The (001) surface plane of PdHfMgLi (P4/nmm, no. 129) was studied in PET-MAD, where its energy of the N2 dissociation transition state, optimised and evaluated with a machine-learned interatomic potential equals 0.11 eV, its MLIP molecular adsorption energy of N2 (MLIP-relaxed structures) equals -1.36 eV and its dissociative adsorption energy of N2 with fragments on neighboring sites, relaxed and evaluated with a machine-learned potential equals -1.80 eV.